First-principles data

Task: estimate the DFT-r2SCAN result for Pd12Cu3Au [P4/mmm, #123].
Answer: energy above the hull (EAH) 2 meV/atom, cohesive energy per atom 4.08 eV per atom, DOS(EF) 1.18 per eV per atom, unenhanced Sommerfeld coefficient γ 44.5 mJ/(mol K²), crystallographic density Dx 11.93 g/cm3 and energy of formation including the spin-orbit interaction -0.060 eV per atom

Task: estimate the DFT-r2SCAN result for Y2MoRu5B2 [P4/mbm, #127].
Answer: energy above the hull (EAH) 0.0 meV/atom, cohesive energy per atom 6.21 eV per atom, DOS(EF) 0.52 per eV per atom, unenhanced Sommerfeld coefficient γ 12.2 mJ/(mol K²) and crystallographic density Dx 9.37 g/cm3

Task: estimate the DFT-r2SCAN result for CaRhPtGa2 [I-4m2, #119].
Answer: energy above the hull (EAH) 31 meV/atom, cohesive energy per atom 4.63 eV per atom, DOS(EF) 0.37 per eV per atom, unenhanced Sommerfeld coefficient γ 4.40 mJ/(mol K²), crystallographic density Dx 8.69 g/cm3 and energy of formation including the spin-orbit interaction -0.842 eV per atom

Task: estimate the DFT-r2SCAN result for BaLa2Zn [P4/mmm, #123].
Answer: energy above the hull (EAH) 75 meV/atom, cohesive energy per atom 2.95 eV per atom, DOS(EF) 0.88 per eV per atom, unenhanced Sommerfeld coefficient γ 8.28 mJ/(mol K²) and crystallographic density Dx 5.24 g/cm3

Task: estimate the DFT-r2SCAN result for Nb4ZnC2 [Cmcm, #63].
Answer: energy above the hull (EAH) 39 meV/atom, cohesive energy per atom 6.57 eV per atom, DOS(EF) 0.41 per eV per atom, unenhanced Sommerfeld coefficient γ 6.72 mJ/(mol K²) and crystallographic density Dx 7.88 g/cm3

Task: estimate the DFT-r2SCAN result for WMnRuGa [F-43m, #216].
Answer: energy above the hull (EAH) 166 meV/atom, cohesive energy per atom 5.17 eV per atom, DOS(EF) 0.13 per eV per atom, unenhanced Sommerfeld coefficient γ 1.24 mJ/(mol K²), crystallographic density Dx 12.69 g/cm3 and energy of formation including the spin-orbit interaction -0.076 eV per atom

Q: What does DFT-r2SCAN give for MoMnNi6 [P4/mmm, #123]?
A: The energy above the hull (EAH) is 36 meV/atom, the cohesive energy per atom is 4.69 eV per atom, the DOS(EF) is 0.36 per eV per atom, the unenhanced Sommerfeld coefficient γ is 6.88 mJ/(mol K²) and the crystallographic density Dx is 9.15 g/cm3.

Task: estimate the DFT-r2SCAN result for Zr5Si2Se2 [Cmce, #64].
Answer: energy above the hull (EAH) 50 meV/atom, cohesive energy per atom 5.92 eV per atom, DOS(EF) 0.39 per eV per atom, unenhanced Sommerfeld coefficient γ 8.37 mJ/(mol K²) and crystallographic density Dx 6.47 g/cm3

Q: What does DFT-r2SCAN give for PmYU2P4 [P2/m, #10]?
A: The energy above the hull (EAH) is 0.0 meV/atom, the DOS(EF) is 0.32 per eV per atom, the unenhanced Sommerfeld coefficient γ is 6.08 mJ/(mol K²), the crystallographic density Dx is 7.38 g/cm3 and the μ_net without 4f moments is 0.00 μB per formula unit.

Q: What does DFT-r2SCAN give for Y2CoRuAl [Imm2]?
A: The energy above the hull (EAH) is 37 meV/atom, the cohesive energy per atom is 4.97 eV per atom, the DOS(EF) is 0.51 per eV per atom, the unenhanced Sommerfeld coefficient γ is 6.00 mJ/(mol K²) and the crystallographic density Dx is 6.21 g/cm3.

Task: estimate the DFT-r2SCAN result for Y2IrPd [P4/mmm, #123].
Answer: energy above the hull (EAH) 21 meV/atom, cohesive energy per atom 5.77 eV per atom, DOS(EF) 0.43 per eV per atom, unenhanced Sommerfeld coefficient γ 4.04 mJ/(mol K²), crystallographic density Dx 9.62 g/cm3 and energy of formation including the spin-orbit interaction -0.888 eV per atom

Q: What does DFT-r2SCAN give for Ba12Sr6Ca [R-3, #148]?
A: The energy above the hull (EAH) is 47 meV/atom, the cohesive energy per atom is 1.94 eV per atom, the DOS(EF) is 1.07 per eV per atom, the unenhanced Sommerfeld coefficient γ is 47.7 mJ/(mol K²) and the crystallographic density Dx is 3.01 g/cm3.